Calculated properties

Formula & Symmetry & Theory & Remark & Result \\
\hline
trigonal K5P2Rb & P3m1 & r2SCAN meta-GGA & - & cell volume (8 atoms) 286.8 Å³ \\
hexagonal Ag2BiSn & P-6m2 & DFT-LDA & - & unit-cell volume 88.15 Å³; number of formula units Z 1 \\
tetragonal BaGe2Mg2 & I4/mmm & r2SCAN meta-GGA & - & conventional cell volume (10 atoms) 246.5 Å³ \\
tetragonal AgBaNaSe4Sn & I-4 & r2SCAN+rVV10 & - & unit cell volume (16 atoms) 456.6 Å³ \\
rhombohedral N3Nb2Zr & R32 & DFT (PBEsol) & - & cell volume (hexagonal axes, Z = 6) 390.3 Å³; volume per atom 10.84 Å³ \\
antifluorite K2Te & - & r2SCAN0 & - & volume of the unit cell 544.1 Å³; number of atoms in the cell 12; volume per atom 45.34 Å³ \\
monoclinic La2O6S & C2/c & DFT (PBEsol) & - & volume of the conventional unit cell 485.3 Å³; number of formula units Z 4; volume per atom 13.48 Å³ \\
rock-salt NTh & Fm-3m & r2SCAN+rVV10 & - & volume of the unit cell (Z = 4) 137.0 Å³ \\
hexagonal B2Ta & - & r2SCAN meta-GGA & - & unit cell volume 27.34 Å³; number of atoms in the cell 3 \\
orthorhombic CoS4V & Cmmm & SevenNet-0 (machine-learned potential) & - & conventional cell volume 189.8 Å³; number of formula units Z 2 \\
brownmillerite In2O5Sr2 & - & r2SCANh & - & volume of the unit cell (36 atoms) 557.3 Å³ \\
tetragonal GeS4Sb2 & I-4m2 & DFT-LDA & - & conventional cell volume 308.4 Å³; number of formula units Z 2 \\
triclinic Cd2MgS6Zn3 & P1 & r2SCAN meta-GGA & - & volume of the unit cell 262.4 Å³; number of formula units Z 1 \\
rhombohedral LaNi8 & R3m & r2SCAN meta-GGA & - & volume of the unit cell (hexagonal axes, 54 atoms) 719.3 Å³ \\
triclinic BiO4Zr & P-1 & r2SCAN meta-GGA & - & unit-cell volume 318.5 Å³; number of atoms in the cell 24 \\
monoclinic In2MgSe4 & P2_1/m & r2SCAN meta-GGA & - & unit cell volume (Z = 2) 394.5 Å³; volume per atom 28.18 Å³ \\
monoclinic Al6MoTi4W & C2/m & HSE12s+SOC & - & cell volume V 373.2 Å³; number of atoms in the cell 24; volume per atom 15.55 Å³ \\
tetragonal Al2Hf3Zn & P4/mmm & HSE06 hybrid DFT & - & cell volume V (6 atoms) 111.2 Å³ \\
orthorhombic Au2Cu2Ga & Cmc2_1 & r2SCAN meta-GGA & - & cell volume (Z = 4) 297.6 Å³ \\
orthorhombic Au2Rb6S & Pnnm & r2SCAN meta-GGA & - & conventional cell volume (18 atoms) 1009 Å³ \\
monoclinic Hf2O8SiZr & P2 & DFT (PBE) & - & unit cell volume (12 atoms) 153.7 Å³ \\
TiTaFeCo & F-43m & EAM (force field) & - & unit cell volume (16 atoms) 222.4 Å³; volume per atom 13.90 Å³ \\
trigonal F2Na3Sb & P-3m1 & r2SCAN meta-GGA & - & volume of the conventional unit cell (6 atoms) 100.4 Å³ \\
orthorhombic Cu2RbTaTe4 & Ama2 & r2SCAN+rVV10 & - & unit cell volume (Z = 4) 987.2 Å³ \\
tetragonal AgCo4Ti5 & P4/mmm & EAM (force field) & doubtful: it relaxed to a cell whose proportions differ from the given one's by over 8% & unit cell volume (Z = 1) 149.1 Å³ \\
half-Heusler MnPdSb & - & PET-OMat-S (machine-learned potential) & - & volume of the conventional unit cell 240.6 Å³; number of formula units Z 4; volume per atom 20.05 Å³ \\
cubic AgCaYZn & F-43m & PET-MAD-S 1.6 (machine-learned potential) & - & unit cell volume 380.7 Å³; number of atoms in the cell 16 \\
orthorhombic Ag2NiO6Si2 & Fdd2 & PBE+U & - & unit-cell volume (Z = 8) 1224 Å³; volume per atom 13.91 Å³ \\
Fe2P-type GePd2 & - & DFT (PBEsol) & - & unit cell volume (9 atoms) 132.5 Å³ \\
monoclinic Nb2Ni4Pt3Ti & Cm & r2SCAN meta-GGA & - & volume of the conventional unit cell (Z = 2) 277.2 Å³ \\
InAg2BiSb2 & R3m & DFT (PBE) & - & cell volume V (hexagonal axes, Z = 3) 493.1 Å³ \\
orthorhombic Mo2SiY & Cmcm & r2SCAN meta-GGA & - & unit cell volume 311.4 Å³; number of formula units Z 4; volume per atom 19.46 Å³ \\